Calculated properties

PBEsol+DMFT gives FeGa4 in P4/mmm an electronic heat capacity coefficient of 31.415 mJ/(mol K²).
PBEsol+DMFT gives a (110) slab of CrPt$_5$ in #123 (d$_{slab}$ = 3.8 Å) an electronic heat capacity coefficient of 57.270 mJ/(mol K²).
PBEsol+DMFT predicts that Sr$_2$Mo$_2$CP$_2$ in #12 ((100) in-plane biaxial strain of -1%) has an electronic heat capacity coefficient of 15.617 mJ/(mol K²).
PBEsol+DMFT gives a (0001) slab of TaCo$_3$ in #194 (d$_{slab}$ = 4.1 Å) an electronic heat capacity coefficient of 30.272 mJ/(mol K²).
PBEsol+DMFT gives Co$_2$PdPt$_4$ in #107 an electronic heat capacity coefficient of 134.40 mJ/(mol K²).
PBEsol+DMFT gives VPt$_7$ in #225 an electronic heat capacity coefficient of 48.320 mJ/(mol K²).
PBEsol+DMFT gives ordered Cr$_6$Al$_{0.5}$Ga$_{0.5}$Ge in #202 an electronic heat capacity coefficient of 21.008 mJ/(mol K²).
PBEsol+DMFT predicts that PtPdCo$_3$ in #44 has an electronic heat capacity coefficient of 98.85 mJ/(mol K²).
PBEsol+DMFT gives Cr2Pd2C in R-3m an electronic heat capacity coefficient of 16.965 mJ/(mol K²).
PBEsol+DMFT gives NbRhAl2 in P4/mmm an electronic heat capacity coefficient of 3.592 mJ/(mol K²).
PBEsol+DMFT predicts that LaY$_2$Co$_2$B$_2$O$_3$ in #139 has an electronic heat capacity coefficient of 7.89 mJ/(mol K²).
PBEsol+DMFT predicts that VAu in #123 (uniaxially strained by -3% along [001]) has an electronic heat capacity coefficient of 17.626 mJ/(mol K²).